Calculated properties

Crystal; Space group; Case; Theory; Remark; Result
monoclinic Lu2ZnO4; C2/m; electrons; r2SCAN with spin–orbit coupling; -; "Seebeck coefficient at 900 K and a carrier concentration of 1e+18 cm⁻³ -552 μV/K; Seebeck coefficient at 900 K and a carrier concentration of 1e+19 cm⁻³ -355 μV/K; Seebeck coefficient at 900 K and a carrier concentration of 1e+20 cm⁻³ -170 μV/K"
monoclinic Na5Zr2F13; C2/m; electrons; r2SCAN with spin–orbit coupling; The electrons are so heavy that they may hop rather than move in bands, which the calculation assumes; "Seebeck coefficient at 900 K and a carrier concentration of 1e+18 cm⁻³ -806 μV/K; Seebeck coefficient at 900 K and a carrier concentration of 1e+19 cm⁻³ -608 μV/K; Seebeck coefficient at 900 K and a carrier concentration of 1e+20 cm⁻³ -409 μV/K; Seebeck coefficient at 900 K and a carrier concentration of 1e+21 cm⁻³ -209 μV/K"
zinc-blende CdO; -; holes; r2SCAN with spin–orbit coupling; The undoped crystal's own electrons and holes change the coefficient by 10 μV/K or more up to 10¹⁹ per cm³ at 300 K, up to 10²⁰ at 600 K and up to 10²⁰ at 900 K, and the second set's often at heavier doping and lower temperature too. Those values, of which some even have their sign reversed, hang on the gap, and on giving electrons and holes the same relaxation time. r2SCAN usually makes a gap too narrow. HSE06 gives these bands a gap of 0.97 eV; "Seebeck coefficient at 900 K and a carrier concentration of 1e+18 cm⁻³ -66 μV/K; Seebeck coefficient at 900 K and a carrier concentration of 1e+19 cm⁻³ -49 μV/K; Seebeck coefficient at 900 K and a carrier concentration of 1e+20 cm⁻³ 156 μV/K; Seebeck coefficient at 900 K and a carrier concentration of 1e+21 cm⁻³ 222 μV/K"
monoclinic Pb2Ti3O8; C2/m; electrons; HSE06 with spin–orbit coupling; -; "Seebeck coefficient at 900 K and a carrier concentration of 1e+18 cm⁻³ -724 μV/K; Seebeck coefficient at 900 K and a carrier concentration of 1e+19 cm⁻³ -526 μV/K; Seebeck coefficient at 900 K and a carrier concentration of 1e+20 cm⁻³ -331 μV/K; Seebeck coefficient at 900 K and a carrier concentration of 1e+21 cm⁻³ -160 μV/K"
monoclinic MgCdTe2; Cm; holes; r2SCAN with spin–orbit coupling; -; "Seebeck coefficient at 900 K and a carrier concentration of 1e+18 cm⁻³ 664 μV/K; Seebeck coefficient at 900 K and a carrier concentration of 1e+19 cm⁻³ 466 μV/K; Seebeck coefficient at 900 K and a carrier concentration of 1e+20 cm⁻³ 273 μV/K; Seebeck coefficient at 900 K and a carrier concentration of 1e+21 cm⁻³ 108 μV/K"
KNdPdO3; C2/m; holes; HSE; -; "Seebeck coefficient at 900 K and a carrier concentration of 1e+18 cm⁻³ 814 μV/K; Seebeck coefficient at 900 K and a carrier concentration of 1e+19 cm⁻³ 616 μV/K; Seebeck coefficient at 900 K and a carrier concentration of 1e+20 cm⁻³ 418 μV/K; Seebeck coefficient at 900 K and a carrier concentration of 1e+21 cm⁻³ 220 μV/K"
orthorhombic BaSr3Sn2; Pmc21; holes; r2SCAN with spin–orbit coupling; The undoped crystal's own electrons and holes change the coefficient by 10 μV/K or more up to 10¹⁹ per cm³ at 600 K and up to 10²⁰ at 900 K, and the second set's often at heavier doping and lower temperature too. Those values, of which some even have their sign reversed, hang on the gap, and on giving electrons and holes the same relaxation time. r2SCAN usually makes a gap too narrow; "Seebeck coefficient at 900 K and a carrier concentration of 1e+18 cm⁻³ -176 μV/K; Seebeck coefficient at 900 K and a carrier concentration of 1e+20 cm⁻³ 264 μV/K; Seebeck coefficient at 900 K and a carrier concentration of 1e+21 cm⁻³ 110 μV/K"
triclinic SrBi2B4O10; P-1; electrons; r2SCAN with spin–orbit coupling; The electrons are so heavy that they may hop rather than move in bands, which the calculation assumes; "Seebeck coefficient at 900 K and a carrier concentration of 1e+18 cm⁻³ -748 μV/K; Seebeck coefficient at 900 K and a carrier concentration of 1e+19 cm⁻³ -550 μV/K; Seebeck coefficient at 900 K and a carrier concentration of 1e+20 cm⁻³ -351 μV/K; Seebeck coefficient at 900 K and a carrier concentration of 1e+21 cm⁻³ -149 μV/K"